Simulation summary

lanthanum nickel rhodium antimonide (La₂Ni₄RhSb₃) (No. 115) was studied in r2SCAN, where its interband ε2 (3 eV) equals 11 and its interband ε2 (5 eV) equals 8.9.

Within r2SCAN, Sr4MgIn2 (R-3m) is found to have an interband ε2 (0.5 eV) of 46, an interband ε2 (0.75 eV) of 32, an interband ε2 (1 eV) of 17, an interband ε2 (1.25 eV) of 15, an interband ε2 (1.5 eV) of 21 and an interband ε2 (2 eV) of 14.

Within r2SCAN, vanadium sulfide (V₃S) (No. 121) is found to have an interband ε2 (3 eV) of 20 and an interband ε2 (5 eV) of 8.9.

Within r2SCAN, sodium palladium germanide (NaPd₂Ge₂) (No. 139) is found to have an interband ε2 (3 eV) of 7.0 and an interband ε2 (5 eV) of 5.4.

Within r2SCAN, LaMgAgIn (F-43m) is found to have an interband ε2 (0.5 eV) of 6.1, an interband ε2 (0.75 eV) of 13, an interband ε2 (1 eV) of 23, an interband ε2 (1.25 eV) of 26, an interband ε2 (1.5 eV) of 30 and an interband ε2 (2 eV) of 21.

Within r2SCAN, intermetallic Mg₅In₄ (No. 139) is found to have an interband ε2 (3 eV) of 4.5 and an interband ε2 (5 eV) of 0.98.

Within r2SCAN, ytterbium copper germanide (YbCu₂Ge₂) (No. 139) is found to have an interband ε2 (0.5 eV) of 68, an interband ε2 (0.75 eV) of 63, an interband ε2 (1 eV) of 24, an interband ε2 (1.25 eV) of 14, an interband ε2 (1.5 eV) of 10 and an interband ε2 (2 eV) of 12.

intermetallic Fe₃Co₅ (No. 229) was studied in r2SCAN, where its interband ε2 (0.5 eV) equals 20, its interband ε2 (0.75 eV) equals 23, its interband ε2 (1 eV) equals 9.9, its interband ε2 (1.25 eV) equals 10, its interband ε2 (1.5 eV) equals 13 and its interband ε2 (2 eV) equals 16.